At the r2SCAN level, Ti4Pt3Cu4 in Immm shows an E above hull of 31 meV/atom, a cohesion energy of 5.23 eV per atom, a D(EF) of 0.55 per eV per atom, a band-structure Sommerfeld coefficient γ_band of 14.3 mJ/(mol K²), a density of 11.02 g/cm^3 and a formation energy E_f calculated with spin–orbit coupling (SOC) of -0.561 eV per atom.
According to r2SCAN, Hf2AlB6 in P6/mmm has an E above hull of 75 meV/atom, a cohesion energy of 6.60 eV per atom, a D(EF) of 0.15 per eV per atom, a band-structure Sommerfeld coefficient γ_band of 3.15 mJ/(mol K²), a density of 8.78 g/cm^3 and a formation energy E_f calculated with spin–orbit coupling (SOC) of -0.659 eV per atom.